Computed values

* AlB2-type YB2 (P6/mmm), +2% uniaxial strain along [11-20]: DFT-PBEsol (remark: without LO-TO splitting) ω_max(Γ) 636 1/cm
* Ta3O7F (Cmm2, No. 35): HSE06+D3 (remark: without LO-TO splitting) ω_max(Γ) 918 1/cm
* defect chalcopyrite Al2HgSe4: PET-OMAD-S (machine-learned potential) (remark: without LO-TO splitting) ω_max(Γ) 370 1/cm
* Al3CuNi (P3m1, No. 156): PET-OMat-S (machine-learned potential) (remark: without LO-TO splitting) ω_max(Γ) 372 1/cm